According to r2SCAN+U, CaCo$_{2}$P$_{2}$O$_{8}$ (space group P-1, #2) has a nearest neighbours (P–O) of 1.51 Å, a nearest neighbours (Co–O) of 1.94 Å and a nearest neighbours (Ca–O) of 2.33 Å.

At the DFT (r2SCAN) level, Ba6CaMg (space group I4/mmm) shows an energy of formation of 0.02 eV/atom.

According to r2SCAN+rVV10 shifted to the HSE06 gap, C$_{8}$H$_{16}$CuN$_{8}$Pt (space group P-1, #2) has an onset of direct absorption at 1 per μm of 5.02 eV, a calculated onset above band gap of 1.08 eV, an onset of direct absorption at 10 per μm of 6.23 eV, a direct absorption at 589 nm of 0.00 per μm and an efficiency of an ideal solar cell 0.5 μm thick by direct absorption of 0.0 %.

According to DFT (r2SCAN), LaCo2B2 (space group I4/mmm) (-3% biaxial strain in the (001) plane) has a strain normal to the (001) plane of 2.930 %.

According to r2SCAN+rVV10, Bi$_{2}$RhBa$_{5}$ (space group Pbam, #55) has an energy of formation of -0.87 eV/atom.

At the r2SCAN+U level, In3CrF6 (space group Fm-3m) shows an energy of formation of -2.25 eV/atom.

According to MACE-MPA-0 (machine-learned potential), In2Al5As4Sb3 (space group R3m) has a lowest optical phonon at the zone centre (negative if imaginary) of 24.22 cm⁻¹.

According to r2SCAN+U, NiCuO$_{2}$ (space group C2/m, #12) (T/K = 300) has a cubic forces at classical thermal displacements percent of harmonic of 18, a four phonon percent of heat carrying phonons scattering of 6 and a tunnelling percent of conductivity of 1.

According to DFT (r2SCAN), oxide argyrodite Li$_{6}$O$_{5}$PBr has a highest polar longitudinal frequency of 1084 cm-1.

According to DFT (r2SCAN), Pd5Pt2Cu4 (space group C2/m) has an energy of formation of -0.09 eV/atom.

According to PBEsol + spin-orbit coupling, GaCoTh (space group P-62m, #189) has a superconducting gap of 0.026 meV, a London penetration depth of 78 nm, a coherence length of 1800 nm, a Sommerfeld coefficient with phonon enhancement of 6.4 mJ/(K² mol of formula units), a states of both spins at Fermi level of 0.66 per eV per atom and a plasma energy of 3.0 eV.

According to r2SCAN shifted to the HSE06 gap, NiBi$_{4}$S$_{7}$ (space group C2/m, #12) has a refractive index at 589 nm (nearly perpendicular to the ab plane) of 3.59, a refractive index at 589 nm (at 8° from a) of 4.32 and a refractive index at 589 nm (along b) of 4.48.